Compound, Space group, Functional, Result
cubic SrRuO3, Pm-3m, HSE06, unit-cell volume (5 atoms) 60.07 Å³
RhAg2F8, C2/m, SevenNet-0 (machine-learned potential), unit cell volume (Z = 2) 335.4 Å³